First-principles data

With PET-OMAD-S (machine-learned potential), we obtain for cubic KNa3Cl4 (space group Pm-3m) a directionally averaged linear coefficient of thermal expansion (CTE) at 300 K of 44.24 10⁻⁶/K, a Grüneisen parameter at 300 K of 1.870, a constant-pressure heat capacity (Cp) at 300 K of 207.12 J/(mol K) and a standard entropy at 298.15 K of 317.36 J/(mol K).

Calculations on rock-salt HfN (space group Fm-3m) with PET-OMAD-S (machine-learned potential) yield a directionally averaged linear coefficient of thermal expansion (CTE) at 300 K of 5.401 10⁻⁶/K, a Grüneisen parameter at 300 K of 1.495, a constant-pressure heat capacity (Cp) at 300 K of 39.42 J/(mol K) and a standard entropy at 298.15 K of 44.58 J/(mol K). When it is measured, the linear thermal expansion coefficient is 6.9 10⁻⁶/K (293 to 1373 K, porosity 3.1%), the heat capacity is 40.4 J/(mol K) and the standard entropy is 45.66 J/(mol K) (298 K).

Calculations on B2 YZn (space group Pm-3m) with DFT-PBEsol yield a directionally averaged linear coefficient of thermal expansion (CTE) at 300 K of 12.02 10⁻⁶/K, a Grüneisen parameter at 300 K of 1.258, a constant-pressure heat capacity (Cp) at 300 K of 50.62 J/(mol K) and a standard entropy at 298.15 K of 84.08 J/(mol K).

With DFT-PBEsol, we obtain for tetragonal HfZrC2 (space group P4/mmm) a directionally averaged linear coefficient of thermal expansion (CTE) at 300 K of 5.409 10⁻⁶/K, a Grüneisen parameter at 300 K of 1.594, a constant-pressure heat capacity (Cp) at 300 K of 75.76 J/(mol K) and a standard entropy at 298.15 K of 71.52 J/(mol K).

Calculations on cubic BeAlNi2 (space group Fm-3m) with PET-OMAD-S (machine-learned potential) yield a directionally averaged linear coefficient of thermal expansion (CTE) at 300 K of 11.55 10⁻⁶/K, a Grüneisen parameter at 300 K of 1.709, a constant-pressure heat capacity (Cp) at 300 K of 86.56 J/(mol K) and a standard entropy at 298.15 K of 90.48 J/(mol K).

Calculations on cubic In4Sb3As (space group P-43m) with PET-OMAD-S (machine-learned potential) yield a directionally averaged linear coefficient of thermal expansion (CTE) at 300 K of 7.035 10⁻⁶/K, a Grüneisen parameter at 300 K of 0.762, a constant-pressure heat capacity (Cp) at 300 K of 193.68 J/(mol K) and a standard entropy at 298.15 K of 344.16 J/(mol K).

With DFT-PBE, we obtain for Sr2TeSe (space group P4/mmm) a directionally averaged linear coefficient of thermal expansion (CTE) at 300 K of 17.67 10⁻⁶/K, a Grüneisen parameter at 300 K of 1.630, a constant-pressure heat capacity (Cp) at 300 K of 100.28 J/(mol K) and a standard entropy at 298.15 K of 181.08 J/(mol K).

With PET-OMAD-S (machine-learned potential), we obtain for MoSi2-type OsAl2 a directionally averaged linear coefficient of thermal expansion (CTE) at 300 K of 7.806 10⁻⁶/K, a Grüneisen parameter at 300 K of 1.672, a constant-pressure heat capacity (Cp) at 300 K of 65.70 J/(mol K) and a standard entropy at 298.15 K of 71.16 J/(mol K).